Simulation summary

amorphous B61P22Ca17 oxide by r2SCAN+rVV10 (remark: a learned potential made the glass) → vibrational entropy at 300 K 1.70 k_B per atom, zero-point energy 115 meV/atom